Calculated properties

GGA-PBEsol gives NbAg2 (P6/mmm, hexagonal) a unit cell volume of 50.03 Å³, a number of atoms in the cell of 3 and a volume per atom of 16.68 Å³.